First-principles data

[r2SCAN] BaCuMg2Se4 (Cmcm): shear modulus = 19.6 GPa, elastic modulus = 52.4 GPa, Poisson's coefficient ν = 0.34, theoretical density = 4.96 g/cm^3, bulk modulus −V(∂P/∂V) = 52.7 GPa, universal elastic anisotropy (AU) = 0.84
[r2SCAN] ScMg9N2 (R3m): shear modulus = 35 GPa, elastic modulus = 87 GPa